With HSE06+SOC, we obtain for p-type transport in ZnInAsTe (R3m) a maximum power factor divided by relaxation time at 900 K with a Seebeck coefficient magnitude of at least 100 μV/K of 35 ×10¹⁰ W/(m K² s).
With PBEsol+SOC, we obtain for Ni2AuGe4 (R-3m) a median phonon energy weighted by contribution to the resistivity at 77 K of 10 meV.